{"compound": "Rb2PdF6", "space_group": "Fm-3m", "method": "r²SCAN", "convex hull distance ΔE_hull [meV atom⁻¹]": 0.0, "cohesive energy [eV/atom]": 3.55, "mass per unit volume [g/cm³]": 4.18}
{"compound": "PdCoRb2O4", "space_group": "#38", "method": "r2SCAN+U", "convex hull distance ΔE_hull [meV atom⁻¹]": 77, "mass per unit volume [g/cm³]": 4.06}
{"compound": "PtBaSeO6", "space_group": "#149", "method": "r²SCAN", "convex hull distance ΔE_hull [meV atom⁻¹]": 122, "cohesive energy [eV/atom]": 4.37, "mass per unit volume [g/cm³]": 6.48, "SOC-corrected formation energy [eV/atom]": -1.345}
{"compound": "YFe2Br8", "space_group": "Cm", "method": "r2SCAN+U+rVV10", "convex hull distance ΔE_hull [meV atom⁻¹]": 88, "mass per unit volume [g/cm³]": 3.99}
{"compound": "YbGeI4", "space_group": "#12", "method": "r2SCAN+rVV10", "convex hull distance ΔE_hull [meV atom⁻¹]": 26, "cohesive energy [eV/atom]": 3.04, "mass per unit volume [g/cm³]": 5.57, "SOC-corrected formation energy [eV/atom]": -0.994}
{"compound": "Tl2Ba3I8", "space_group": "C2/m", "method": "r2SCAN+rVV10", "convex hull distance ΔE_hull [meV atom⁻¹]": 107, "cohesive energy [eV/atom]": 3.34, "mass per unit volume [g/cm³]": 4.62, "SOC-corrected formation energy [eV/atom]": -1.529}
{"compound": "magnesium arsenide (Mg3As2)", "space_group": "#167", "method": "r²SCAN", "convex hull distance ΔE_hull [meV atom⁻¹]": 69, "cohesive energy [eV/atom]": 2.90, "mass per unit volume [g/cm³]": 3.28, "measured": "Mg3As2 (phase not stated): density 3.148 g/cm³ (298 K)"}
{"compound": "MnPb4Sb3O13", "space_group": "#8", "method": "r2SCAN+U", "convex hull distance ΔE_hull [meV atom⁻¹]": 0.0, "mass per unit volume [g/cm³]": 8.32, "SOC-corrected formation energy [eV/atom]": -1.584}